Calculated properties

TlCoF6 (space group R-3, No. 148) | AM05 | density of electronic states g(E) within roughly 0.2 eV on either side of the Fermi level 0.862 states/eV per atom | spin polarization ratio near the Fermi energy -99.53 % | maximum local spin moment 3.062 Bohr magnetons
Hf5NbRu4 (space group P4/mmm, No. 123) | GAM | density of electronic states g(E) within roughly 0.2 eV on either side of the Fermi level 0.479 states/eV per atom
NbS2 (space group R-3m, No. 166), [11-20] axis strained uniaxially by -3% | HSE06+D3(BJ) | density of electronic states g(E) within roughly 0.2 eV on either side of the Fermi level 0.435 states/eV per atom | Fermi-surface average of vF 5.913 10⁵ m/s | energy difference ΔE with respect to the unstrained lattice 10.07 meV atom⁻¹ | tension-positive uniaxial stress -5.824 GPa
(110)-oriented Sc3CuO surface (space group Cmcm, No. 63), 12.5 Å slab | HISS | density of electronic states g(E) within roughly 0.2 eV on either side of the Fermi level 0.553 states/eV per atom
Y2MnZn4Ga3 (space group P-4m2, No. 115) | DFT-LDA | density of electronic states g(E) within roughly 0.2 eV on either side of the Fermi level 0.491 states/eV per atom | spin polarization ratio near the Fermi energy -13.29 % | maximum local spin moment 3.025 Bohr magnetons
Ti2Mn2Ir2AlGe (space group P-4m2, No. 115) | HSE06 hybrid DFT | density of electronic states g(E) within roughly 0.2 eV on either side of the Fermi level 0.250 states/eV per atom | spin polarization ratio near the Fermi energy -99.06 % | maximum local spin moment 0.803 Bohr magnetons
(001)-oriented NiTi martensite surface, 18.6 Å slab | r2SCAN meta-GGA | density of electronic states g(E) within roughly 0.2 eV on either side of the Fermi level 0.564 states/eV per atom
SrMgIn2Zn2 (space group P-3m1, No. 164), in the SrMgAg2Zn2 lattice | AM05 | density of electronic states g(E) within roughly 0.2 eV on either side of the Fermi level 0.362 states/eV per atom
Pd3Co (space group P63/mmc, No. 194) | DFT (PBEsol) | density of electronic states g(E) within roughly 0.2 eV on either side of the Fermi level 1.392 states/eV per atom | spin polarization ratio near the Fermi energy -73.51 % | maximum local spin moment 2.074 Bohr magnetons | E_MAE (easy axis > 0) 0.098 meV atom⁻¹ | E_MCA/V (easy axis positive) 1.142 MJ/m³ | orbital magnetic moment μL of the most magnetic species 0.121 Bohr magnetons; vs experiment: Co0.25Pd0.75 (alloy, Fm-3m): magnetic anisotropy constant = 0.07 MJ/m³ (perpendicular film anisotropy Ku = MsHk/2, 50 nm sputtered film on MgO seed, nominal composition, approximate); Pd3Co (phase not stated): ordered moment = 1.92 μB (for Co, neutron diffraction)
Ca2ZrS2Se2 (space group I4/mmm, No. 139), under 3 GPa | DFT (PBEsol) | density of electronic states g(E) within roughly 0.2 eV on either side of the Fermi level 0.130 states/eV per atom
Ta3TiW2C3 (space group P3m1) | r2SCAN meta-GGA | density of electronic states g(E) within roughly 0.2 eV on either side of the Fermi level 0.439 states/eV per atom
LaYCo2CSi2 (space group Cm) | r2SCAN meta-GGA | density of electronic states g(E) within roughly 0.2 eV on either side of the Fermi level 0.610 states/eV per atom
TiRh4Al5 (space group P4/mmm, No. 123) | HISS | density of electronic states g(E) within roughly 0.2 eV on either side of the Fermi level 0.225 states/eV per atom
In2CAt2 (space group P-3m1, No. 164) | r2SCAN+D3(BJ) | density of electronic states g(E) within roughly 0.2 eV on either side of the Fermi level 0.310 states/eV per atom
Pb2GeSi (space group R3m, No. 160) | HSE06 hybrid DFT | density of electronic states g(E) within roughly 0.2 eV on either side of the Fermi level 0.160 states/eV per atom
(11-20)-oriented PdAl4Si surface (space group R-3m, No. 166), 8.5 Å slab | HSE06 hybrid DFT (remark: doubtful) | density of electronic states g(E) within roughly 0.2 eV on either side of the Fermi level 0.325 states/eV per atom
Pt2Si (space group I4/mmm, No. 139), [001] axis strained uniaxially by +1% | DFT (PBEsol) | density of electronic states g(E) within roughly 0.2 eV on either side of the Fermi level 0.244 states/eV per atom | Fermi-surface average of vF 10.79 10⁵ m/s | Drude plasma energy ħω_p averaged over directions 7.303 eV | intraband plasma frequency ωp (E ∥ ab) 6.107 eV | c-axis unscreened plasma energy 9.243 eV | direction-averaged resistivity scaling figure of merit (ρ0λ) 10.79 10⁻¹⁶ Ω m²
(11-20)-oriented BaGa surface (space group P63/mmc, No. 194), 11.2 Å slab | HSEsol | density of electronic states g(E) within roughly 0.2 eV on either side of the Fermi level 0.828 states/eV per atom
BaSrF2 (space group R-3m) | r2SCAN+SOC | density of electronic states g(E) within roughly 0.2 eV on either side of the Fermi level 0.246 states/eV per atom | Fermi-surface average of vF 2.703 10⁵ m/s
Zr2Mo3N5 (space group P-6m2, No. 187) | TM | density of electronic states g(E) within roughly 0.2 eV on either side of the Fermi level 0.439 states/eV per atom
(10-10)-oriented ScZn2 surface (space group P63/mmc, No. 194), 9.0 Å slab | r2SCAN meta-GGA | density of electronic states g(E) within roughly 0.2 eV on either side of the Fermi level 0.747 states/eV per atom
Ti3S3Se2Te (space group R3, No. 146), [0001] axis strained uniaxially by +2.4% | AM05 | density of electronic states g(E) within roughly 0.2 eV on either side of the Fermi level 0.346 states/eV per atom
CoPt3Ni4 (space group Imm2, No. 44), -1% (100) biaxial strain | DFT (PBEsol) | density of electronic states g(E) within roughly 0.2 eV on either side of the Fermi level 1.331 states/eV per atom | spin polarization ratio near the Fermi energy -59.13 % | maximum local spin moment 1.871 Bohr magnetons | energy difference ΔE with respect to the unstrained lattice 2.252 meV atom⁻¹ | mean in-plane stress σ∥ (positive = tensile) -2.937 GPa
(11-20)-oriented CuSe2 surface (space group P63/mmc, No. 194), 9.5 Å slab | r2SCAN meta-GGA | density of electronic states g(E) within roughly 0.2 eV on either side of the Fermi level 0.560 states/eV per atom
Ag2In3Sn2 (space group C2/m), (110) surface, 8.4 Å film | HSE06 hybrid DFT (remark: doubtful) | density of electronic states g(E) within roughly 0.2 eV on either side of the Fermi level 0.312 states/eV per atom
ZrS, (100)-oriented slab, ~9 Å thick | r2SCAN meta-GGA | density of electronic states g(E) within roughly 0.2 eV on either side of the Fermi level 0.520 states/eV per atom
Pt5Co2Sn (space group I4/mmm, No. 139) | r2SCAN meta-GGA | density of electronic states g(E) within roughly 0.2 eV on either side of the Fermi level 0.654 states/eV per atom | spin polarization ratio near the Fermi energy -31.25 % | polycrystalline shear modulus in the Voigt-Reuss-Hill approximation 61.40 GPa | modulus of elasticity (Hill average) 167.9 GPa | single-crystal elastic constant C11 279.0 GPa | single-crystal elastic constant C12 202.2 GPa
Hf4CuGeN2 (space group P-6m2, No. 187) | r2SCAN meta-GGA | density of electronic states g(E) within roughly 0.2 eV on either side of the Fermi level 0.306 states/eV per atom
TaPt5 (space group Cmmm, No. 65), under 8 GPa | DFT (PBEsol) | density of electronic states g(E) within roughly 0.2 eV on either side of the Fermi level 0.716 states/eV per atom
Ta2Cr3Fe (space group R-3m) | DFT-LDA | density of electronic states g(E) within roughly 0.2 eV on either side of the Fermi level 1.559 states/eV per atom | maximum local spin moment 0.000 Bohr magnetons
LaMnIn5 (space group P4/mmm), -0.5% biaxial strain in the (100) plane | r2SCAN meta-GGA | density of electronic states g(E) within roughly 0.2 eV on either side of the Fermi level 0.516 states/eV per atom | spin polarization ratio near the Fermi energy -11.13 % | maximum local spin moment 3.738 Bohr magnetons
RuAgCo (space group Pmm2, No. 25) | r2SCAN-L | density of electronic states g(E) within roughly 0.2 eV on either side of the Fermi level 1.006 states/eV per atom | spin polarization ratio near the Fermi energy -44.58 % | maximum local spin moment 1.927 Bohr magnetons